DFT results

Mg3Ir (Pnma); r²SCAN; E above hull 24 meV per atom; cohesive energy of the solid 3.39 eV per atom; D(E_F) 0.32 per eV per atom; γ_band 3.00 mJ/(mol K²); mass per unit volume 5.83 g cm⁻³; spin-orbit-corrected formation energy per atom -0.309 eV per atom
Ta3InB2 (P63/mmc); r²SCAN; E above hull 73 meV per atom; cohesive energy of the solid 6.99 eV per atom; D(E_F) 0.31 per eV per atom; γ_band 4.44 mJ/(mol K²); mass per unit volume 12.57 g cm⁻³; spin-orbit-corrected formation energy per atom -0.553 eV per atom
Ti4GeSb2 (I4/mcm); r²SCAN; E above hull 39 meV per atom; cohesive energy of the solid 4.57 eV per atom; D(E_F) 0.77 per eV per atom; γ_band 12.74 mJ/(mol K²); mass per unit volume 6.33 g cm⁻³; spin-orbit-corrected formation energy per atom -0.608 eV per atom
Y2B5 (P21/c); r²SCAN; E above hull 0.0 meV per atom; cohesive energy of the solid 6.27 eV per atom; D(E_F) 0.18 per eV per atom; γ_band 3.01 mJ/(mol K²); mass per unit volume 4.41 g cm⁻³
Eu2NiPdGa4 (Amm2); r²SCAN; E above hull 34 meV per atom; cohesive energy of the solid 3.68 eV per atom; D(E_F) 0.68 per eV per atom; γ_band 12.80 mJ/(mol K²); mass per unit volume 7.87 g cm⁻³
BaAgAu10 (Pmmm); r²SCAN; E above hull 36 meV per atom; cohesive energy of the solid 3.49 eV per atom; D(E_F) 0.24 per eV per atom; γ_band 7.0 mJ/(mol K²); mass per unit volume 14.6 g cm⁻³; spin-orbit-corrected formation energy per atom -0.232 eV per atom
Zr3Ni2RuGa3 (P-62m); r²SCAN; E above hull 36 meV per atom; cohesive energy of the solid 5.24 eV per atom; D(E_F) 0.30 per eV per atom; γ_band 6.39 mJ/(mol K²); mass per unit volume 8.09 g cm⁻³
LiPaPt2P2 (P-3m1); r²SCAN; E above hull 29 meV per atom; cohesive energy of the solid 5.37 eV per atom; D(E_F) 0.33 per eV per atom; γ_band 4.68 mJ/(mol K²); mass per unit volume 11.24 g cm⁻³; spin-orbit-corrected formation energy per atom -1.014 eV per atom
EuSnBr4 (R-3m); r2SCAN+rVV10; E above hull 60 meV per atom; cohesive energy of the solid 3.49 eV per atom; D(E_F) 0.17 per eV per atom; γ_band 2.40 mJ/(mol K²); mass per unit volume 4.73 g cm⁻³; spin-orbit-corrected formation energy per atom -1.511 eV per atom
Ni3Al9Si (P63/mmc); r²SCAN; E above hull 75 meV per atom; cohesive energy of the solid 4.23 eV per atom; D(E_F) 0.36 per eV per atom; γ_band 10.9 mJ/(mol K²); mass per unit volume 4.13 g cm⁻³
SrPd2ZnAl (I-4m2); r²SCAN; E above hull 68 meV per atom; cohesive energy of the solid 3.66 eV per atom; D(E_F) 0.39 per eV per atom; γ_band 4.60 mJ/(mol K²); mass per unit volume 6.52 g cm⁻³
CrMn2CoN (P4/mmm); r²SCAN; E above hull 223 meV per atom; cohesive energy of the solid 4.15 eV per atom; D(E_F) 0.50 per eV per atom; γ_band 5.85 mJ/(mol K²); mass per unit volume 6.43 g cm⁻³
La3Ga2 (C2/c); r²SCAN; E above hull 1 meV per atom; cohesive energy of the solid 4.08 eV per atom; D(E_F) 0.56 per eV per atom; γ_band 6.60 mJ/(mol K²); mass per unit volume 6.54 g cm⁻³
CuNiCoS4 (Imma); r²SCAN; E above hull 0.0 meV per atom; cohesive energy of the solid 4.07 eV per atom; D(E_F) 0.31 per eV per atom; γ_band 5.11 mJ/(mol K²); mass per unit volume 4.83 g cm⁻³
BaIn7 (P4/mmm); r²SCAN; E above hull 0.0 meV per atom; cohesive energy of the solid 2.68 eV per atom; D(E_F) 0.31 per eV per atom; γ_band 5.92 mJ/(mol K²); mass per unit volume 6.56 g cm⁻³
CuRhIrS4 (Imma); r²SCAN; E above hull 0.0 meV per atom; cohesive energy of the solid 4.58 eV per atom; D(E_F) 0.57 per eV per atom; γ_band 9.38 mJ/(mol K²); mass per unit volume 6.82 g cm⁻³; spin-orbit-corrected formation energy per atom -0.545 eV per atom
TaFeSi (P-62m); r²SCAN; E above hull 8 meV per atom; cohesive energy of the solid 6.28 eV per atom; D(E_F) 0.42 per eV per atom; γ_band 2.94 mJ/(mol K²); mass per unit volume 10.76 g cm⁻³; spin-orbit-corrected formation energy per atom -0.519 eV per atom
BaTl4 (C2/m); r²SCAN; E above hull 3 meV per atom; cohesive energy of the solid 2.39 eV per atom; D(E_F) 0.40 per eV per atom; γ_band 4.75 mJ/(mol K²); mass per unit volume 9.81 g cm⁻³; spin-orbit-corrected formation energy per atom -0.360 eV per atom
Y4Ni3Bi8 (P-4m2); r2SCAN+rVV10; E above hull 40 meV per atom; cohesive energy of the solid 4.07 eV per atom; D(E_F) 0.49 per eV per atom; γ_band 17.5 mJ/(mol K²); mass per unit volume 9.73 g cm⁻³; spin-orbit-corrected formation energy per atom -0.547 eV per atom
ZrTiCoIr (F-43m); r²SCAN; E above hull 48 meV per atom; cohesive energy of the solid 6.20 eV per atom; D(E_F) 0.60 per eV per atom; γ_band 5.68 mJ/(mol K²); mass per unit volume 10.22 g cm⁻³; spin-orbit-corrected formation energy per atom -0.645 eV per atom
Ta2Pt9Cu (P4/mmm); r²SCAN; E above hull 7 meV per atom; cohesive energy of the solid 6.50 eV per atom; D(E_F) 0.44 per eV per atom; γ_band 12.4 mJ/(mol K²); mass per unit volume 19.79 g cm⁻³; spin-orbit-corrected formation energy per atom -0.570 eV per atom
CaRhIrGe2 (I-4m2); r²SCAN; E above hull 0.0 meV per atom; cohesive energy of the solid 5.29 eV per atom; D(E_F) 0.25 per eV per atom; γ_band 3.00 mJ/(mol K²); mass per unit volume 8.91 g cm⁻³; spin-orbit-corrected formation energy per atom -0.797 eV per atom
TiV4Mn5 (P4/mmm); r²SCAN; E above hull 0.0 meV per atom; cohesive energy of the solid 4.16 eV per atom; D(E_F) 0.47 per eV per atom; γ_band 11.0 mJ/(mol K²); mass per unit volume 6.64 g cm⁻³
WMo3 (Immm); r²SCAN; E above hull 2 meV per atom; cohesive energy of the solid 6.22 eV per atom; D(E_F) 0.50 per eV per atom; γ_band 4.68 mJ/(mol K²); mass per unit volume 12.46 g cm⁻³; spin-orbit-corrected formation energy per atom 0.004 eV per atom
Y4MgAg5 (P4/mmm); r²SCAN; E above hull 26 meV per atom; cohesive energy of the solid 3.54 eV per atom; D(E_F) 0.59 per eV per atom; γ_band 14.0 mJ/(mol K²); mass per unit volume 6.70 g cm⁻³
BaAg2Zn4 (I4/mmm); r²SCAN; E above hull 108 meV per atom; cohesive energy of the solid 2.07 eV per atom; D(E_F) 0.28 per eV per atom; γ_band 4.69 mJ/(mol K²); mass per unit volume 7.54 g cm⁻³
Ba2LaPd4Sn3 (P-4m2); r²SCAN; E above hull 58 meV per atom; cohesive energy of the solid 4.22 eV per atom; D(E_F) 0.54 per eV per atom; γ_band 12.8 mJ/(mol K²); mass per unit volume 7.68 g cm⁻³; spin-orbit-corrected formation energy per atom -0.797 eV per atom
NiPt4Au (P4/mmm); r²SCAN; E above hull 31 meV per atom; cohesive energy of the solid 5.17 eV per atom; D(E_F) 0.65 per eV per atom; γ_band 9.24 mJ/(mol K²); mass per unit volume 19.21 g cm⁻³; spin-orbit-corrected formation energy per atom -0.034 eV per atom
CsAuAmSe3 (Cmcm); r2SCAN+rVV10; E above hull 35 meV per atom; cohesive energy of the solid 3.76 eV per atom; D(E_F) 0.39 per eV per atom; γ_band 5.46 mJ/(mol K²); mass per unit volume 7.54 g cm⁻³; spin-orbit-corrected formation energy per atom -1.230 eV per atom
Ti3AuN (Pm-3m); r²SCAN; E above hull 0.0 meV per atom; cohesive energy of the solid 5.59 eV per atom; D(E_F) 0.84 per eV per atom; γ_band 9.95 mJ/(mol K²); mass per unit volume 8.44 g cm⁻³; spin-orbit-corrected formation energy per atom -1.159 eV per atom
RuIrGa2 (P4/mmm); r²SCAN; E above hull 27 meV per atom; cohesive energy of the solid 5.21 eV per atom; D(E_F) 0.33 per eV per atom; γ_band 3.08 mJ/(mol K²); mass per unit volume 13.21 g cm⁻³; spin-orbit-corrected formation energy per atom -0.418 eV per atom
ordered Hf0.5Ti2.5In (I4/mmm); r²SCAN; E above hull 79 meV per atom; cohesive energy of the solid 4.44 eV per atom; D(E_F) 0.73 per eV per atom; γ_band 6.84 mJ/(mol K²); mass per unit volume 7.10 g cm⁻³; spin-orbit-corrected formation energy per atom -0.120 eV per atom